Simulation summary

Formula; Symmetry; Theory; Result
VCrRuGe; F-43m; r2SCAN; "unscreened plasma energy of the conduction electrons 3.30 eV; lowest volume plasmon energy Ep 20.88 eV; solar absorptivity of the opaque material 47 %; fraction of daylight transmitted by a 10-nm-thick film 14 %; absorptive part ε2 of the interband dielectric function averaged from 800 to 2500 nm 21"
Zn₂Pd₄La₃; C2/m; r2SCAN; "unscreened plasma energy of the conduction electrons 3.40 eV; lowest unscreened intraband plasma energy over electric-field directions 2.93 eV; lowest volume plasmon energy Ep 11.06 eV; quasi-static Q_LSPR (−ε1/ε2) at 633 nm 0.31; solar absorptivity of the opaque material 42 %; fraction of daylight transmitted by a 10-nm-thick film 38 %"